## CuScO in R3, No. 146
PET-MAD, harmonic, on a structure that the potential relaxed and DFT didn't results
lowest Γ-point optical phonon frequency from a machine-learned potential (negative if imaginary): 17 cm^-1
ω_max(Γ) (MLIP, no LO-TO splitting): 706 cm^-1
lowest cell-doubling zone-boundary phonon frequency (MLIP, imaginary modes shown as negative): 9 cm^-1
largest imaginary phonon frequency from a machine-learning potential (given as negative, 0 if none): 0 cm^-1
MLIP maximum phonon frequency: 706 cm^-1
average phonon frequency from a machine-learning interatomic potential: 270 cm^-1